We ran r2SCAN+rVV10 on alpha-Sc and found that its unit-cell volume is 49.50 Å³, its number of atoms in the cell is 2 and its volume per atom is 24.75 Å³. When NbSi in Cmmm is calculated with DFT-LDA, the unit-cell volume is 60.64 Å³ and the number of atoms in the cell is 4. When Pd3Au3In2 in Pmmm is calculated with GGA-PBEsol, the unit-cell volume (Z = 1) is 133.0 Å³ and the volume per atom is 16.62 Å³. When Ba$_{2}$TiTe$_{4}$ in I4/mmm is calculated with GGA-PBEsol, the unit-cell volume (Z = 2) is 482.4 Å³. We ran PBE+D3 on dimorphite (As4S3) in Pnma and found that its unit-cell volume (Z = 4) is 692.4 Å³. We ran HSE on antipolar orthorhombic ZrO$_{2}$ and found that its unit-cell volume is 268.7 Å³ and its number of formula units Z is 8. When PoHgSe$_{2}$ in C2/m is calculated with rVV10, the unit-cell volume (Z = 2) is 238.7 Å³. We ran PET-OMat-S+D3(BJ) (machine-learned potential) on InGa$_{7}$Te$_{3}$Se$_{5}$ in P3m1 and found that its unit-cell volume is 432.5 Å³ and its number of formula units Z is 1.